Simulation summary

Formula	Space group	System	Method	Mean-field ordering temperature by the fit to orders in HSE06 [K]	Curie-Weiss temperature by the fit to orders in HSE06 [K]	Magnon bandwidth by the fit to orders in HSE06 [meV]
rhombohedral LiLaRe2O6	No. 146	transition: either	HSE06 fit to orders	1502	-1707	265